## LaAu2Ga2 (space group I4/mmm)
PET-OMat-S (machine-learned potential) results
cell volume V: 214.1 Å³
number of atoms in the cell: 10

## orthorhombic tridymite (SiO2) (space group C222_1)
non-SCC DFTB (tight binding) results
unit cell volume: 333.8 Å³
number of formula units Z: 8

## BaRh2Ge2 (space group I4/mmm)
PET-MAD-S 1.6 (machine-learned potential) results
unit cell volume: 216.7 Å³
number of formula units Z: 2

## Y8ON3 (space group C222)
SevenNet-0 (machine-learned potential) results
unit-cell volume (Z = 2): 495.9 Å³
volume per atom: 20.66 Å³

## Cu2VSe2S2 (space group Cmm2)
rev-vdW-DF2 results
cell volume V: 302.9 Å³
number of atoms in the cell: 14

## awaruite (Ni3Fe)
LAK results
cell volume V: 45.93 Å³
number of atoms in the cell: 4
volume per atom: 11.48 Å³

## Y2CSe (space group R-3m)
hybrid DFT (HSE06) results
unit cell volume (hexagonal axes): 240.6 Å³
number of atoms in the cell: 12
volume per atom: 20.05 Å³

## Na2LiGe3SeS5 (space group P-1)
hybrid DFT (HSE06) results
cell volume: 585.8 Å³
number of formula units Z: 2

## In3BN4 (space group P3m1)
GFN1-xTB (tight binding) results
volume of the conventional unit cell: 115.2 Å³
number of formula units Z: 1

## ThUC2 (space group R-3m)
DFT (r2SCAN) results
cell volume V (hexagonal axes, 12 atoms): 201.8 Å³
volume per atom: 16.82 Å³

## Y3O4F (space group R-3m)
DFT (r2SCAN) results
volume of the unit cell (hexagonal axes): 640.8 Å³
number of formula units Z: 6
volume per atom: 13.35 Å³

## Mn3RhB (space group P4mm)
DFT (PBE) results
unit cell volume (5 atoms): 59.50 Å³

## MgHgCdS3 (space group P3m1)
DFT (PBEsol) results
cell volume V (12 atoms): 291.2 Å³

## Cd3SeTe2 (space group P6_3mc)
DFT (PBE) results
unit cell volume (12 atoms): 410.3 Å³

## TaW7 (space group C2/m)
DFT (PBEsol) results
conventional cell volume (16 atoms): 254.3 Å³

## Ni2VO4 (space group I41/amd)
r²SCAN+U results
cell volume V (Z = 4): 284.5 Å³